Simulation summary

formula, space group, functional, result
Cs₂NaAsO₄, P2₁/m, hybrid DFT (HSE06), calculated band gap 5.62 eV
Pd₂AuAl₂, P4/mbm, DFT (r2SCAN), plasma frequency 5.95 eV; r.m.s. Fermi speed 8.56 ×10⁵ m/s; ρ·λ 13.2 ×10⁻¹⁶ Ω m²; smallest principal plasma frequency 5.75 eV; Drude plasma energy (maximum over directions) 6.34 eV; resistivity × MFP along the best axis 9.42 ×10⁻¹⁶ Ω m²
BaB6O10, P21, DFT (r2SCAN), total magnetic moment per atom 0.00 Bohr magnetons per atom
Y2CuSi3, P6/mmm, DFT (r2SCAN), elastic modulus c11 244 GPa; elastic modulus c12 76.5 GPa; elastic modulus c13 48.0 GPa; elastic modulus c33 154 GPa; elastic modulus c44 74.3 GPa